First-principles data

[r2SCAN] Ti2FeIrSb2 (R3m): volume of the conventional unit cell (hexagonal axes) = 334.1 Å³, number of formula units Z = 3, volume per atom = 18.56 Å³
[PBEsol] cubic Mg6Tl2N (Fm-3m): cell volume V = 691.7 Å³, number of atoms in the cell = 36